Calculated properties

Q: What does r²SCAN+U give for YCrGeO5 in Pbam?
A: The largest on-site spin moment (sphere-integrated) is 2.37 μB and the energy change from the most favourable altermagnetic order to the most favourable competing order is -33 meV per magnetic atom.

Q: What does r²SCAN+U give for MgCo2(PO4)2 in P2_1/c?
A: The largest on-site spin moment (sphere-integrated) is 2.56 μB and the energy change from the most favourable altermagnetic order to the most favourable competing order is -0.3 meV per magnetic atom.

Task: estimate the r2SCAN result for La2CoN2 in I4/mmm.
Answer: largest on-site spin moment (sphere-integrated) 1.50 μB

Task: estimate the r2SCAN result for Pu in P2_1/m.
Answer: largest on-site spin moment (sphere-integrated) 4.97 μB